DFT results

r²SCAN run on Sr3CuAg2 (Pnma) finished: Sr-4d N(EF) per eV per Sr atom = 0.54, Cu-3d N(EF) per eV per Cu atom = 0.054, Ag-4d N(EF) per eV per Ag atom = 0.025
r²SCAN run on AgCr2S4 (C2/m) finished: Ag-4d N(EF) per eV per Ag atom = 0.22, Cr-3d N(EF) per eV per Cr atom = 0.39, S-3p N(EF) per eV per S atom = 0.42